Ba<sub>2</sub>Nb<sub>2</sub>O<sub>7</sub> [Cmc2<sub>1</sub>, #36]
functional: a switching path (energies and Berry phases in r2SCAN)
theoretical polarization switching field: 1.5 MV/cm

PI<sub>3</sub> [P6<sub>3</sub>cm, #185]
functional: a switching path (energies and Berry phases in r2SCAN+rVV10)
theoretical polarization switching field: 9.7 MV/cm

Hg<sub>3</sub>BrF<sub>5</sub> [Cm, #8]
functional: a switching path (energies and Berry phases in r2SCAN+D4)
theoretical polarization switching field: 39.7 MV/cm

K5Ti3O6F5 [P21]
functional: a switching path (energies and Berry phases in r2SCAN+rVV10)
theoretical polarization switching field: 1.6 MV/cm

Sb2O3 [Cc]
functional: a switching path (energies and Berry phases in r2SCAN+rVV10)
theoretical polarization switching field: 41.6 MV/cm
ratio of the ideal switching field to the depolarizing field P/ε0: 6.75 %
ferroelectric well depth as a proportion of the switching energy barrier: -7 %

BaSrNb<sub>2</sub>O<sub>7</sub> [Cmc2<sub>1</sub>, #36]
functional: a switching path (energies and Berry phases in r2SCAN)
theoretical polarization switching field: 3.2 MV/cm

Pb<sub>2</sub>DyTaO<sub>6</sub> [R3, #146]
functional: a switching path (energies and Berry phases in r2SCAN)
theoretical polarization switching field: 4.9 MV/cm

KBiTi<sub>2</sub>O<sub>6</sub> [I4mm, #107]
functional: a switching path (energies and Berry phases in r2SCAN+rVV10)
theoretical polarization switching field: 15.9 MV/cm